DFT results

r²SCAN with spin–orbit coupling run on TaVO5 (space group P4/n), electrons finished: Seebeck coefficient at 600 K (doping 1e+18 per cm³) = -664 μV/K, Seebeck coefficient at 600 K (doping 1e+19 per cm³) = -466 μV/K, Seebeck coefficient at 600 K (doping 1e+20 per cm³) = -271 μV/K, Seebeck coefficient at 600 K (doping 1e+21 per cm³) = -95 μV/K
r2SCAN run on Ti3AlN4 (space group No. 221) finished: highest phonon energy = 81 meV